interstitially incorporated F at the boundary between C49-TiSi<sub>2</sub>(021) and the Si(110) substrate (1.19×10¹⁴ per cm²) was studied in hybrid DFT (HSE06) (remark: another sort of site lies lower; the contact is strongly strained; an idealized interface; the same calculation in r2SCAN failed its lab check), where its segregation energy from bulk Si equals -2.36 eV, its E<sub>interface</sub> − E<sub>bulk</sub>(C49-TiSi<sub>2</sub>) of the dopant equals -3.72 eV and its transfer energy of the impurity from bulk Si to bulk C49-TiSi<sub>2</sub> equals 1.36 eV.
Within DFT (r2SCAN), Ti dopant on the interfacial Co site of the CoSi<sub>2</sub>(001)/Si(001) contact, sevenfold interface structure (1.69×10¹⁴ per cm²) (remark: another sort of site lies lower; the contact is strongly strained; a lone dopant may differ; an idealized interface; this method failed its lab check) is found to have a bulk-to-interface segregation energy ΔE<sub>seg</sub> (CoSi<sub>2</sub> bulk reference) of -0.83 eV.